crystal & symmetry & system & functional & remark & result & experiment \\
\hline
CdK$_2$SiO$_4$ & I-4 & - & DFT (r2SCAN) & - & calculated density 3.725 g/cc; mean NN distance 1.986 Å; lattice constant a 5.816 Å; lattice parameter c 7.452 Å; average of the 4 shortest interatomic distances from the Si site 1.643 Å & - \\
Sr(BF4)2 & P-4n2 & - & DFT (r2SCAN) & - & calculated density 2.56 g/cc; formation energy ΔE$_{cp}$ relative to the most competing phases 37 meV atom⁻¹; atomisation energy per atom 5.37 eV per atom & - \\
Hf$_2$BSb & P6$_3$/mmc & - & DFT (r2SCAN) & - & calculated density 11.03 g/cc; formation energy ΔE$_{cp}$ relative to the most competing phases 69 meV atom⁻¹; atomisation energy per atom 6.07 eV per atom; density of states at the Fermi energy 0.46 per eV per atom & - \\
BAl2P2As & P3m1 & - & hybrid DFT (HSE06) & - & calculated density 3.068 g/cc; mean NN distance 2.187 Å; lattice constant a 3.684 Å; lattice parameter c 18.57 Å; average of the 4 shortest interatomic distances from the B site 2.170 Å & - \\
In2Al4Sb3As3 & P3m1 & - & DFT (r2SCAN) & - & calculated density 4.612 g/cc; mean NN distance 2.590 Å; lattice constant a 4.261 Å; lattice parameter c 21.24 Å; average of the 4 shortest interatomic distances from the Sb site 2.692 Å & - \\
non-crystalline aluminum strontium zirconium oxide (Sr/(Al+Sr+Zr) = 0.13, Zr/(Al+Sr+Zr) = 0.05) & - & - & r2SCAN+rVV10 & a learned potential made the glass & mass density (ρ) 3.48 g/cc & - \\
HfPd$_2$O$_6$ & Pnnm & - & DFT (r2SCAN) & - & calculated density 8.04 g/cc; formation energy ΔE$_{cp}$ relative to the most competing phases 52 meV atom⁻¹; atomisation energy per atom 5.03 eV per atom & - \\
HgI$_2$Yb & No. 164 & - & DFT (r2SCAN) & - & calculated density 6.36 g/cc; atomisation energy per atom 2.52 eV per atom & - \\
FeCuO$_2$ & R-3 & - & r2SCAN+U & - & calculated density 4.09 g/cc; formation energy ΔE$_{cp}$ relative to the most competing phases 183 meV atom⁻¹ & FeCuO2 (delafossite, R-3m): density = 5.41 g/cm³ (natural mineral) \\
Ca$_{16}$N$_8$SeF$_7$ & P-1 & - & hybrid DFT (HSE06) & - & calculated density 3.05 g/cc; formation energy ΔE$_{cp}$ relative to the most competing phases 66 meV atom⁻¹ & - \\
Be$_5$Cu$_{12}$CaGe$_6$Se$_{24}$ & C2 & - & hybrid DFT (HSE06) & - & calculated density 5.21 g/cc; formation energy ΔE$_{cp}$ relative to the most competing phases 40 meV atom⁻¹ & - \\
L12 Ti3Al & Pm-3m & - & DFT-PBEsol & - & calculated density 4.41 g/cc; formation energy ΔE$_{cp}$ relative to the most competing phases 15 meV atom⁻¹; density of states at the Fermi energy 0.95 per eV per atom & Ti3Al (P63/mmc): density = 4.2 g/cm³ \\
Al$_2$Lu & P6/mmm & - & DFT (r2SCAN) & - & calculated density 6.509 g/cc; mean NN distance 2.764 Å; lattice constant a 4.508 Å; lattice parameter c 3.318 Å; average of the 3 shortest interatomic distances from the Al site 2.603 Å & Al2Lu (Fd-3m): density = 6.552 g/cm³ (X-ray density) \\
ScV2O6 & Cm & - & r2SCAN+U & - & calculated density 4.15 g/cc; formation energy ΔE$_{cp}$ relative to the most competing phases 83 meV atom⁻¹ & - \\
GaAuMg & P4/nmm & - & DFT (r2SCAN) & - & calculated density 8.76 g/cc; formation energy ΔE$_{cp}$ relative to the most competing phases 91 meV atom⁻¹; atomisation energy per atom 3.00 eV per atom; density of states at the Fermi energy 0.40 per eV per atom & - \\
Mn$_{0.75}$Zn$_{0.25}$Se & F-43m & random-alloy phase & DFT (r2SCAN) & - & calculated density 4.64 g/cc & - \\
Co$_4$FeMn$_3$ & P4/mmm & - & OFR2 & - & calculated density 8.42 g/cc; density of states at the Fermi energy 0.65 per eV per atom & - \\
ZrMnSi & Pnma & - & DFT-PBEsol & - & calculated density 6.41 g/cc; density of states at the Fermi energy 0.64 per eV per atom & - \\
Ag$_2$CaAs$_2$ & P-3m1 & - & DFT (r2SCAN) & - & calculated density 6.078 g/cc; mean NN distance 2.702 Å; lattice constant a 4.415 Å; lattice parameter c 6.565 Å; average of the 4 shortest interatomic distances from the Ag site 2.628 Å & - \\
HfSc$_5$N$_5$ & C2/m & - & DFT (r2SCAN) & - & calculated density 5.71 g/cc; formation energy ΔE$_{cp}$ relative to the most competing phases 28 meV atom⁻¹; atomisation energy per atom 6.56 eV per atom; density of states at the Fermi energy 0.28 per eV per atom & - \\
Be$_2$ZnSi$_3$N$_6$ & C2 & - & DFT (r2SCAN) & - & calculated density 3.89 g/cc; formation energy ΔE$_{cp}$ relative to the most competing phases 34 meV atom⁻¹; atomisation energy per atom 5.54 eV per atom & - \\
Cu$_{0.375}$Mg$_{0.625}$O & Fm-3m & random-alloy phase & DFT (r2SCAN) & The cell didn't keep the structure that is given, since it was strained by 6%, so its values are those of a distorted form & calculated density 4.84 g/cc & - \\
non-crystalline P–Te–Se (5 at.% P, 60 at.% Te and 35 at.% Se) & - & - & r2SCAN+rVV10 & a learned potential made the glass & mass density (ρ) 5.201 g/cc; E 19.148 GPa; average CN 2.233; average bond length 2.648 Å; formation energy 0.096 eV per atom & - \\
SnGe$_2$S$_5$ & R3m & - & r2SCAN+rVV10 & - & calculated density 3.64 g/cc; formation energy ΔE$_{cp}$ relative to the most competing phases 41 meV atom⁻¹; atomisation energy per atom 3.76 eV per atom & - \\
cubic K2SiH6 & Fm-3m & - & DFT (r2SCAN) & - & calculated density 1.60 g/cc; formation energy ΔE$_{cp}$ relative to the most competing phases -84 meV atom⁻¹; atomisation energy per atom 2.52 eV per atom & - \\
non-crystalline hafnium lanthanum tantalum oxide (La/(Hf+La+Ta) = 0.05, Ta/(Hf+La+Ta) = 0.05) & - & - & r2SCAN+rVV10 & a learned potential made the glass & mass density (ρ) 9.07 g/cc & - \\
non-crystalline Sb–Te–Se (28 at.% Sb, 20 at.% Te and 52 at.% Se) & - & - & r2SCAN+rVV10 & a learned potential made the glass & mass density (ρ) 5.34 g/cc & - \\
non-crystalline Ge–As–Te–Se (25 at.% Ge, 14 at.% As, 33 at.% Te and 28 at.% Se) & - & - & r2SCAN+rVV10 & a learned potential made the glass & mass density (ρ) 4.82 g/cc & - \\
Al$_2$Ca$_5$Sb$_6$ & Pbam & - & r2SCAN+rVV10 & - & calculated density 4.35 g/cc; formation energy ΔE$_{cp}$ relative to the most competing phases -20 meV atom⁻¹; atomisation energy per atom 3.66 eV per atom & density = 4.26 g/cm³ (Ca5Ga2As6 type, single crystal, directly measured density, not X-ray) \\
Al$_3$Rh$_4$W & P4/mmm & - & DFT (r2SCAN) & - & calculated density 10.38 g/cc; mean NN distance 2.579 Å; lattice constant a 2.893 Å; lattice parameter c 12.93 Å; average of the 12 shortest interatomic distances from the Rh site 2.704 Å & - \\
NbHfBa$_2$Te$_6$ & P-1 & - & DFT (r2SCAN) & - & calculated density 6.23 g/cc; formation energy ΔE$_{cp}$ relative to the most competing phases 39 meV atom⁻¹; atomisation energy per atom 4.32 eV per atom & - \\
SnNi$_5$Se$_2$ & I4/mmm & - & DFT-PBEsol & - & calculated density 7.89 g/cc; formation energy ΔE$_{cp}$ relative to the most competing phases -11 meV atom⁻¹; density of states at the Fermi energy 0.56 per eV per atom & - \\